Calculated properties

r²SCAN run on Rh2In2Sn (space group P-3m1) finished: volume of the conventional unit cell = 95.65 Å³, number of atoms in the cell = 5
r²SCAN run on Ti2WAl9 (space group Fmmm) finished: unit cell volume (48 atoms) = 733.2 Å³
HSE06 run on InBF4 (space group I-42m) finished: conventional cell volume = 221.6 Å³, number of atoms in the cell = 12
MS2 run on ZnTiGa2 (space group P4/mmm) finished: unit cell volume (Z = 1) = 58.88 Å³
SOGGA11 run on Pd3Sb2Sn3 (space group R-3m) (remark: doubtful: it relaxed to a cell whose proportions differ from the given one's by over 8%) finished: unit cell volume (hexagonal axes) = 543.6 Å³, number of formula units Z = 3
HSE06 run on GaAlBSb3 (space group Cm) finished: unit-cell volume (Z = 2) = 299.7 Å³
GGA-PBEsol run on Sn5CdSe6 (space group C2/m) finished: conventional cell volume (24 atoms) = 615.7 Å³
PET-OMAD-S (machine-learned potential) run on PbSi2Ge3 (space group Cm) finished: volume of the unit cell = 581.9 Å³, number of atoms in the cell = 24, volume per atom = 24.25 Å³
rev-vdW-DF2 run on Ag3NbP2Cl2 (space group Fmm2) finished: volume of the conventional unit cell = 663.2 Å³, number of atoms in the cell = 32
HSE06+D3 run on Cs2NaLi4SbTe2 (space group R3m) finished: conventional cell volume (hexagonal axes) = 838.2 Å³, number of atoms in the cell = 30
r²SCAN run on HfZrOs2 (space group Fm-3m) finished: unit cell volume = 276.8 Å³, number of atoms in the cell = 16
optB88-vdW run on In2Pd3Zn (space group P4/mmm) finished: unit cell volume (6 atoms) = 100.6 Å³
r2SCAN+D3(BJ) run on Hf4Ni4BiSb3 (space group Pmm2) finished: unit-cell volume (12 atoms) = 249.3 Å³
r2SCAN+SOC run on YPt5 (space group F-43m) finished: unit-cell volume = 416.5 Å³, number of formula units Z = 4, volume per atom = 17.35 Å³
r²SCAN run on BiAlIrO6 (space group P-31c) finished: volume of the unit cell (18 atoms) = 218.0 Å³, volume per atom = 12.11 Å³
rVV10 run on Sr4AgAs (space group P2/m) finished: conventional cell volume (Z = 1) = 252.1 Å³
GGA-PBEsol run on ZrGeO4 (space group P-4m2) finished: unit cell volume (6 atoms) = 63.31 Å³, volume per atom = 10.55 Å³
SCAN run on GaAl3N4 (space group P-43m) finished: cell volume = 85.88 Å³, number of formula units Z = 1, volume per atom = 10.73 Å³
PET-OMat-S (machine-learned potential) run on Pd5ZnAl2 (space group Cmmm) finished: volume of the conventional unit cell = 234.6 Å³, number of formula units Z = 2, volume per atom = 14.67 Å³
r²SCAN run on NiPd3Zn2 (space group Cmmm) finished: unit cell volume = 325.2 Å³, number of formula units Z = 4, volume per atom = 13.55 Å³
r2SCAN+rVV10 run on Sr2HfS4 (space group P21/c) finished: cell volume V (14 atoms) = 361.1 Å³
r²SCAN run on Ni2Th7O12 (space group P-3m1) finished: conventional cell volume = 320.2 Å³, number of atoms in the cell = 21
r²SCAN run on CdZnTe2 (space group R3m) finished: conventional cell volume (hexagonal axes) = 382.0 Å³, number of formula units Z = 3
GGA-PBE run on FePtAs (space group P-62m) finished: volume of the conventional unit cell (9 atoms) = 134.6 Å³
PET-OMAD-S+D3(BJ) (machine-learned potential) run on InAl4N4As (space group I-4) finished: unit cell volume (Z = 2) = 260.5 Å³
r2SCAN+rVV10 run on Zn3O2(CO3) (space group P2_1) finished: unit cell volume = 369.0 Å³, number of atoms in the cell = 36
r²SCAN run on HfFeBC (space group P4/nmm) finished: conventional cell volume = 84.48 Å³, number of atoms in the cell = 8
SevenNet-0 (machine-learned potential) run on Ca4Ti3O10 (space group I4/mmm) finished: unit-cell volume = 413.1 Å³, number of formula units Z = 2
MACE-MPA-0+D3(BJ) (machine-learned potential) run on ZnTiO3 (space group Pnma) finished: conventional cell volume = 200.9 Å³, number of atoms in the cell = 20, volume per atom = 10.04 Å³
r²SCAN run on VNbSi4 (space group C2/m) finished: unit cell volume = 163.8 Å³, number of formula units Z = 2
HSE06 run on Mn3Sn2 (space group Pnma) (remark: doubtful) finished: unit cell volume (Z = 4) = 416.0 Å³
r2SCAN+rVV10 run on BaSbO2(OH)3 (space group P1) finished: unit cell volume (10 atoms) = 106.3 Å³